| crystal | space group | method | result |
|---|---|---|---|
| MgLa2GeO6 | R-3 | PET-OMAD-S (machine-learned potential) | unit cell volume (hexagonal axes, Z = 3) 357.8 Å³; volume per atom 11.93 Å³ |
| TaPt2SSe5 | P3m1 | rVV10 | cell volume V 199.8 Å³; number of formula units Z 1 |
| Rb$_{2}$K$_{2}$HgP$_{2}$ | R$\bar{3}$m, no. 166 | r2SCAN+rVV10 | unit cell volume (hexagonal axes) 780.4 Å³; number of atoms in the cell 21 |
| LiLuBr2Cl2 | P2/c | r2SCAN+rVV10 | volume of the unit cell (12 atoms) 309.2 Å³; volume per atom 25.77 Å³ |